Calculated properties

crystal  symmetry  theory  result
PbMg2Cl6  P-31m, No. 162  r2SCAN shifted to the HSE06 gap with spin–orbit coupling  index of refraction at 589 nm for light polarized perpendicular to the c-axis 1.92; index of refraction along c at a wavelength of 589 nm 1.93
Pb3FeF9·H2O  P-1, No. 2  r2SCAN+U shifted to the HSE06 gap  principal index of refraction at λ = 589 nm with vibration direction 6° from c 1.77; refractive index for 589 nm light polarised at an angle of 13° to the a-axis 1.78; refractive index at 589 nm for light polarized at 14° to b 1.79
KTiHF6  P1, No. 1  r2SCAN shifted to the HSE06 gap  refractive index at 589 nm for light polarized at 32° to b 1.44; refractive index for 589 nm light polarised at an angle of 34° to the a-axis 1.47; refractive index at 589 nm for light polarized at 58° to b 1.50
ReTe2  P-1  r2SCAN+rVV10 shifted to the HSE06 gap  refractive index at 589 nm approximately along c* 3.77; refractive index for 589 nm light polarised at an angle of 52° to the a-axis 4.89; refractive index at 589 nm for light polarized at 24° to b 5.14
C11H13FN2O5  P-1  r2SCAN+rVV10 shifted to the HSE06 gap  refractive index at 589 nm for light polarized at 35° to b 1.54; refractive index for 589 nm light polarised at an angle of 42° to the a-axis 1.69; principal index of refraction at λ = 589 nm with vibration direction 43° from c 1.84
Rb3InSb2  Ibam  r2SCAN+rVV10 shifted to the HSE06 gap  refractive index at 589 nm for light polarized along a 3.13; b-axis refractive index at 589 nm 2.86; index of refraction along c at a wavelength of 589 nm 3.31
chalcopyrite-type zinc tin antimonide  -  r2SCAN+rVV10 shifted to the HSE06 gap  index of refraction at 589 nm for light polarized perpendicular to the c-axis 4.08; index of refraction along c at a wavelength of 589 nm 3.75
RbCoTeO6  P312, No. 149  r2SCAN+U shifted to the HSE06 gap  index of refraction at 589 nm for light polarized perpendicular to the c-axis 2.72; index of refraction along c at a wavelength of 589 nm 2.21
SrPrCuTe3  Cmcm, No. 63  r2SCAN+rVV10 shifted to the HSE06 gap  refractive index at 589 nm for light polarized along a 3.33; b-axis refractive index at 589 nm 3.24; index of refraction along c at a wavelength of 589 nm 3.42
RaFeTeO6  P312  r2SCAN+U shifted to the HSE06 gap  index of refraction at 589 nm for light polarized perpendicular to the c-axis 2.06; index of refraction along c at a wavelength of 589 nm 2.02
MnAuCl4  C2/c  r2SCAN+U+rVV10 shifted to the HSE06 gap  refractive index for 589 nm light polarised at an angle of 42° to the a-axis 1.10; b-axis refractive index at 589 nm 1.00; principal index of refraction at λ = 589 nm with vibration direction 47° from c 2.23
C22H36F8I2N2O2  P-1, No. 2  r2SCAN+rVV10 shifted to the HSE06 gap  refractive index for 589 nm light polarised at an angle of 26° to the a-axis 1.58; principal index of refraction at λ = 589 nm with vibration direction 5° from c 1.58; refractive index at 589 nm for light polarized at 32° to b 1.76